Q: What does DFT-r2SCAN give for rhombohedral perovskite potassium niobate?
A: The theoretical smallest direct gap is 3.66 eV.

Task: estimate the r2SCAN+rVV10 result for YAtCl2 in C2/m, monoclinic.
Answer: theoretical smallest direct gap 3.49 eV, theoretical SOC-corrected band gap 2.70 eV and theoretical lowest direct bandgap including spin-orbit interaction 2.86 eV

Q: What does DFT-HSE06 give for meridianiite-type MgCrO4·11H2O?
A: The theoretical smallest direct gap is 4.65 eV and the theoretical SOC-corrected band gap is 4.65 eV.

Q: What does r2SCAN+rVV10 give for MgScInBr6 in P312, trigonal?
A: The theoretical smallest direct gap is 2.32 eV.